Simulation summary

Within r²SCAN, intermetallic DyNiSn in Pnma, #62 (remark: 4f levels left out) is found to have a calculated band gap with SOC of 0.00 eV.

Y2Ru2Al in C2/c was studied in r²SCAN, where its unscreened Drude plasma energy equals 2.77 eV, its smallest principal Drude plasma energy ħω_p equals 2.49 eV, its lowest-energy plasmon equals 13.62 eV, its solar absorptance of an opaque sample equals 43 %, its fraction of daylight transmitted by a 10-nm-thick film equals 21 % and its width of the energy range where the principal components of Re ε differ in sign equals 0.00 eV.

Within r2SCAN with HSE06 band edges, S on N's site in rock-salt YN in Fm-3m (in the growth that favours it most) (remark: further charges may be stable) is found to have a defect formation energy at the valence band maximum (q = +1) of -0.68 eV and a defect formation energy at the valence band maximum (q = 0) of 0.41 eV.

Within r²SCAN, V2PtC in P63/mmc is found to have an orbital-resolved DOS at EF for V 3d (eV⁻¹ per V atom) of 0.81, an orbital-resolved DOS at EF for Pt 5d (eV⁻¹ per Pt atom) of 0.44 and an orbital-resolved DOS at EF for C 2p (eV⁻¹ per C atom) of 0.044.

Within r2SCAN + spin-orbit coupling, electron transport in Zn2PN3 in Cmc21, #36 is found to have a Seebeck coefficient S at T = 900 K and doping concentration 1e+18 cm⁻³ of -496 uV/K, a Seebeck coefficient S at T = 900 K and doping concentration 1e+19 cm⁻³ of -301 uV/K and a Seebeck coefficient S at T = 900 K and doping concentration 1e+20 cm⁻³ of -128 uV/K.

non-crystalline Al0.69Si0.31O1.655 was studied in r2SCAN+rVV10 (remark: a learned potential made the glass), where its density ρ equals 2.896 g/cm³, its tensile modulus equals 115.488 GPa, its average cation CN equals 4.385, its average bond length equals 1.756 Å and its ΔEf equals -3.100 eV/atom.

intermetallic Mg2CuIn in Amm2, #38 was studied in r²SCAN, where its atomic volume equals 19.3 Å³/atom.

Within r²SCAN, the strontium aluminum oxide Sr6Al7O16 in I-43d, #220 is found to have a rate of change of the top mode's frequency with pressure of 9.7 cm-1/GPa, a Grüneisen parameter γi of the highest-wavenumber mode of 1.10, a lowest Grüneisen parameter among modes from 50 cm-1 upward of -4.8 and a bulk modulus of 100 GPa.

Within HSE06 + spin-orbit coupling, holes in Cu2BeSnTe4 in I-4 is found to have a (S²σ/τ)_max at T = 300 K of 5.0 ×10¹⁰ W/(m K² s), a (S²σ/τ)_max at T = 600 K of 17 ×10¹⁰ W/(m K² s) and a (S²σ/τ)_max at T = 900 K of 34 ×10¹⁰ W/(m K² s).

Within LDA, intermetallic MnIrCoPb in F-43m, #216 (at p = 12 GPa) is found to have an atomic volume of 13.9 Å³/atom.

CmI2Br in C2/m was studied in HSE06, where its calculated band gap equals 3.77 eV.

Sb2Si3S9 in P63/m, #176 was studied in PET-MAD-S 1.6 (machine-learned potential), where its C44 equals 10.46 GPa, its highest Γ-point phonon frequency of the simulation cell equals 561.5 1/cm, its VRH Poisson's ratio equals 0.212, its longitudinal wave velocity of the polycrystalline aggregate equals 3.604 km s⁻¹, its aggregate shear-wave velocity VS equals 2.179 km s⁻¹ and its elastic Debye temperature θD equals 239.2 K.

Within r²SCAN, Ti3Nb3Sn2 in R32 is found to have an absolute ratio of negative- to positive-Grüneisen mode contributions to thermal expansion at 300 K, calculated with r²SCAN of 0.00 %, an orientationally averaged coefficient of linear thermal expansion αL at 300 K from fully quasiharmonic r²SCAN calculations of 8.4 10⁻⁶/K and a product of the modulus of elasticity E and the squared mean coefficient of linear thermal expansion at 300 K from r²SCAN of 6.54 J/(m³ K²).

Ge substituting for Fe (site 1 of 2) in 6H-BaFeO3 in P63/mmc (1 in 6) was studied in MS1, where its density of states within about 0.4 eV of the Fermi energy equals 0.205 states/eV per atom, its spin polarisation near the Fermi level equals -75.08 %, its net spin magnetisation per cell equals 14 μ_B and its largest local magnetic moment (spin contribution) equals 3.897 μ_B.

La2Zn4GeSi3 in P-4m2 was studied in r²SCAN, where its lanthanum 5d occupation number per atom equals 2.3, its normalized first moment of the occupied La 5d projected density of states about EF equals -3.53 eV, its lanthanum 4f occupation number per atom equals 0.2, its normalized first moment of the occupied La 4f projected density of states about EF equals -1.84 eV, its zinc 3d occupation number per atom equals 9.9 and its normalized first moment of the occupied Zn 3d projected density of states about EF equals -8.27 eV.

intermetallic Ba10CaLa in I4/mmm, #139 (under biaxial strain of -2% in the (100) plane) was studied in HSE06, where its atomic volume equals 60.8 Å³/atom.

SrMn(BO3)2 in R-3 was studied in r2SCAN+U, where its electron DOS effective mass equals 12 mₑ, its effective DOS Nc (T = 300 K) equals 1e+21 cm⁻³, its energy separation to the next conduction band of the same spin equals 0.18 eV, its mh* equals 5.4 mₑ, its hole density-of-states effective mass equals 13 mₑ and its effective DOS Nv (T = 300 K) equals 1.2e+21 cm⁻³.

Experimentally, Ce2O2S (P-3m1) has a formation enthalpy of -430 kcal/mol (298 K). Ce2O2S in P-3m1 was studied in HSE06, where its formation energy from the elements equals -3.58 eV/atom.

Cs2RuO2F4 in C2/m, #12 was studied in r²SCAN, where its electron DOS effective mass equals 12 mₑ, its effective DOS Nc (T = 300 K) equals 1.1e+21 cm⁻³, its gap to the next-higher conduction band equals 0.03 eV, its mh* equals 34 mₑ, its hole density-of-states effective mass equals 30 mₑ and its effective DOS Nv (T = 300 K) equals 4.2e+21 cm⁻³.

Within r²SCAN, the (101) surface of CoPd7 in I4/mmm (ending in half a plane of Co over Pd) is found to have an electron work function of 4.77 eV.

Experiment gives Ba2LaBiO6 (phase not stated) an optical gap of 1.77 eV (powder, diffuse reflectance). the barium lanthanum bismuth oxide Ba2LaBiO6 in I4/m, #87 was studied in r²SCAN, where its electronic band gap at the r2SCAN level without SOC equals 2.64 eV.

intermetallic Sc4Mg5Zr in P4/mmm, #123 was studied in r²SCAN, where its absorptive part of the interband relative permittivity at 3 eV equals 7.7 and its absorptive part of the interband relative permittivity at 5 eV equals 7.4.

Within r²SCAN, the cobalt vanadium sulfide CoV2S4 in C2/m, #12 is found to have a cobalt 3d occupation number per atom of 7.5, a normalized first moment of the occupied Co 3d projected density of states about EF of -2.71 eV, a vanadium 3d occupation number per atom of 3.7, a normalized first moment of the occupied V 3d projected density of states about EF of -2.43 eV, a sulfur 3p occupation number per atom of 4.7 and a normalized first moment of the occupied S 3p projected density of states about EF of -3.98 eV.

Within r2SCAN+rVV10, hexagonal SrPd5 (0001) deposited on cubic Sc3InN (111) is found to have a work of separation W_sep of 4.44 J/m², a shortest interfacial contact distance of 2.65 Å and a contact potential difference Φ(SrPd5) − Φ(Sc3InN) of 1.05 eV.